| crystal | symmetry | case | method | median phonon mean free path for heat conduction [nm] | median speed of heat-carrying phonons [km/s] | median phonon lifetime (heat-carrying modes) [ps] |
|---|---|---|---|---|---|---|
| bismuth scandium oxide | C2/c | temperature: 300 K | DFT (r2SCAN) | 11 | 2.1 | 7.7 |
| Eu2BN2Br | R-3m | at 300 K | DFT (r2SCAN) | 22 | 1.8 | 11 |
| RbVBr<sub>3</sub> | P6<sub>3</sub>cm | temperature: 300 K | r²SCAN+U+rVV10 | 2.1 | 1.3 | 1.6 |
| NbCoSn | F-43m | at 300 K | DFT (r2SCAN) | 57 | 3.0 | 14 |
| KLiS | P4/nmm | temperature: 300 K | DFT (r2SCAN) | 15 | 2.9 | 4.7 |
| Zn<sub>2</sub>PdF<sub>6</sub> | P-31m | temperature: 300 K | DFT (r2SCAN) | 33 | 2.4 | 12 |
| IrAsSe | Pca2<sub>1</sub> | temperature: 300 K | DFT (r2SCAN) | 130 | 2.9 | 40 |
| Cu<sub>2</sub>CdSiTe<sub>2</sub>S<sub>2</sub> | C2 | temperature: 300 K | DFT (r2SCAN) | 130 | 2.3 | 47 |
| Mg<sub>2</sub>NiO<sub>3</sub> | P-3m1 | temperature: 300 K | r²SCAN+U | 41 | 4.7 | 8.2 |
| InAlP<sub>2</sub> | I-42d | temperature: 300 K | DFT (r2SCAN) | 880 | 3.1 | 240 |
| fluorite-type PtAl2 | Fm-3m | at 300 K | DFT (r2SCAN) | 57 | 2.0 | 27 |
| Nd<sub>3</sub>Si<sub>2</sub>S<sub>8</sub>I | C2/c | temperature: 600 K | DFT (r2SCAN) | 8.6 | 2.2 | 3.9 |
| Mg<sub>2</sub>ZnRuO<sub>6</sub> | R3 | temperature: 600 K | DFT (r2SCAN) | 8.5 | 3.4 | 2.1 |
| Rh2O3(II)-type gallium sesquioxide | - | temperature: 300 K | DFT (r2SCAN) | 37 | 3.9 | 7.6 |
| SmPS<sub>4</sub> | I4<sub>1</sub>/acd | temperature: 300 K | DFT (r2SCAN) | 77 | 2.4 | 25 |
| PrMnGeO5 | P-1 | at 600 K | r²SCAN+U | 17 | 3.0 | 5.3 |